Calculated properties

PbBi (P-6m2, hexagonal) by PET-OMAD-S (machine-learned potential) -> cell volume V 60.20 Å³, number of atoms in the cell 2
Mo4InC2As (P-6m2, hexagonal) by hybrid DFT (HSE06) -> cell volume V 110.4 Å³, number of atoms in the cell 8
In3As2Sb (P3m1, trigonal) by DFT-PBEsol -> cell volume V (6 atoms) 182.0 Å³
Sc2GeS4 (R-3m, rhombohedral) by rVV10 -> cell volume V (hexagonal axes) 489.4 Å³, number of formula units Z 3
Sn2Si5C (P-42m) by DFT-PBE -> cell volume V (8 atoms) 165.1 Å³
ScSbCr2O6 (R3, rhombohedral) by PET-OMat-S (machine-learned potential) (remark: not the ground state) -> cell volume V (hexagonal axes) 348.7 Å³, number of formula units Z 3, volume per atom 11.62 Å³
ReBe8Sn3Si4P16 (I-4, tetragonal) by DFT (r2SCAN) -> cell volume V (Z = 2) 1151 Å³, volume per atom 17.99 Å³
SrPd2Al10 (Cmcm, orthorhombic) by DFT (r2SCAN) -> cell volume V 887.1 Å³, number of formula units Z 4